{"compound": "SbH4Br", "space_group": "P4/nmm", "method": "vdW-DF-C09", "volume of the unit cell (Z = 2) [Å³]": 171.9}
{"compound": "FePtNiCu", "space_group": "I-4m2", "method": "SevenNet-l3i5 (machine-learned potential)", "volume of the unit cell (8 atoms) [Å³]": 100.4}
{"compound": "IrCoAl2", "space_group": "Fm-3m", "method": "DFT-PBEsol", "volume of the unit cell (16 atoms) [Å³]": 199.2}
{"compound": "CuRuSr2N", "space_group": "P4/mmm", "method": "DFT (r2SCAN)", "volume of the unit cell [Å³]": 108.4, "number of formula units Z": 1, "volume per atom [Å³]": 21.67}
{"compound": "IrHfSi", "space_group": "P-62m", "method": "DFT-PBEsol", "volume of the unit cell [Å³]": 139.0, "number of atoms in the cell": 9, "volume per atom [Å³]": 15.44}
{"compound": "Mn3YBa2O8", "space_group": "P4/mmm", "method": "DFT (r2SCAN)", "volume of the unit cell [Å³]": 176.5, "number of atoms in the cell": 14}
{"compound": "BaGeTeO6", "space_group": "P-31c", "method": "DFT (r2SCAN)", "volume of the unit cell [Å³]": 264.4, "number of formula units Z": 2}
{"compound": "NaCsS", "space_group": "R-3m", "method": "mBEEF", "volume of the unit cell (hexagonal axes) [Å³]": 628.9, "number of atoms in the cell": 18}
{"compound": "beta-PbO2", "method": "PET-OMat-S (machine-learned potential)", "volume of the unit cell [Å³]": 89.10, "number of atoms in the cell": 6, "volume per atom [Å³]": 14.85}
{"compound": "Al2ZnZr3", "space_group": "P4/mmm", "method": "optPBE-vdW", "volume of the unit cell [Å³]": 115.3, "number of formula units Z": 1}
{"compound": "ZnSiN2", "space_group": "R3m", "method": "vdW-DF-cx", "volume of the unit cell (hexagonal axes, 12 atoms) [Å³]": 125.9}
{"compound": "NiPt2Ge4", "space_group": "R-3m", "method": "DFT-PBEsol", "volume of the unit cell (hexagonal axes) [Å³]": 345.3, "number of atoms in the cell": 21}
{"compound": "Rh3Np", "space_group": "R-3m", "method": "DFT-PBEsol", "volume of the unit cell (hexagonal axes, Z = 3) [Å³]": 186.1}
{"compound": "PbAg2S3", "space_group": "Cc", "method": "PET-OMat-S (machine-learned potential)", "volume of the unit cell [Å³]": 623.1, "number of formula units Z": 4, "volume per atom [Å³]": 25.96}
{"compound": "AlAuSe2", "space_group": "P-3m1", "method": "DFT (LDA)", "volume of the unit cell [Å³]": 76.86, "number of formula units Z": 1, "volume per atom [Å³]": 19.22}
{"compound": "Ni4MnSc", "space_group": "F-43m", "method": "DFT (r2SCAN)", "volume of the unit cell [Å³]": 304.3, "number of formula units Z": 4}